Na₂SnGeCl₆ in R3 was studied in r2SCAN50 (remark: doubtful: it includes the strain energy of another functional's geometry), where its energy relative to the composition-weighted average of NaGeCl₃ and NaSnCl₃ in their R3c forms equals 1.493 meV/atom.